{"formula": "CsKHgO2", "sg": "I4mm", "xc": "r2SCAN meta-GGA", "unit cell volume (Z = 2) [Å³]": 255.0}